Calculations on KInBrCl (P4mm) with r2SCAN+rVV10 yield a ΔE_hull of 56 meV atom⁻¹, an atomization energy per atom of 3.06 eV/atom and a mass density of 3.38 g/cm^3.
Calculations on In2WO6 (P4_2/mnm) (T = 300 K) with r2SCAN meta-GGA yield a median mean free path of heat carriers of 43 nm, a thermal-conductivity-weighted median phonon group velocity of 3.0 km/s and a median lifetime of the phonons responsible for heat conduction of 11 ps.